Computed values

| Crystal | Functional | Remark | Result |
|---|---|---|---|
| rhombohedral NaInSe<sub>2</sub>(01-12) covered by orthorhombic Y<sub>3</sub>Ge<sub>4</sub>(001) | r²SCAN+rVV10 | this method failed a lab check: work of separation | work of separation W<sub>sep</sub> 1.06 J/m2 |
| P-3m1 Ti2O(10-10) on Ccce AuSn4(010) | r²SCAN+rVV10 | - | work of separation W<sub>sep</sub> 2.91 J/m2; shortest nearest-neighbour distance across the interface 2.53 Å; CPD -0.609 eV |
| hexagonal InN(0001)A covered by trigonal La<sub>2</sub>O<sub>2</sub>Se(0001) | r²SCAN+rVV10 | - | work of separation W<sub>sep</sub> 1.81 J/m2; shortest nearest-neighbour distance across the interface 2.08 Å |
| Fd-3m YRh2(110) on P21/m ZrSe3(001) | r²SCAN+rVV10 | this method failed a lab check: work of separation | work of separation W<sub>sep</sub> 2.05 J/m2 |
| Im-3m Ta(100) on P41212 TeO2(101) | r²SCAN+rVV10 | this method failed a lab check: work of separation | work of separation W<sub>sep</sub> 4.09 J/m2 |
| monoclinic Te<sub>2</sub>O<sub>5</sub>(10-1) covered by orthorhombic As<sub>2</sub>O<sub>5</sub>(110), lattice match 2 | r²SCAN+rVV10 | - | work of separation W<sub>sep</sub> 0.852 J/m2; shortest nearest-neighbour distance across the interface 1.73 Å; potential step due to the interface dipole 0.966 eV |
| tetragonal BaTiO<sub>3</sub>(100) covered by trigonal SnSe<sub>2</sub>(0001) | r²SCAN+rVV10 | - | work of separation W<sub>sep</sub> 0.440 J/m2; shortest nearest-neighbour distance across the interface 3.34 Å |
| tetragonal AlInAs<sub>2</sub>(100) [zincblende (110)] covered by tetragonal HfO<sub>2</sub>(001), lattice match 2 | r²SCAN+rVV10 | - | work of separation W<sub>sep</sub> 1.26 J/m2; shortest nearest-neighbour distance across the interface 1.80 Å; potential step due to the interface dipole -0.370 eV |